Computed values

1. LaCr2SiGeC in P4mm: PET-OMat-S (machine-learned potential) volume of the unit cell (6 atoms) 90.25 Å³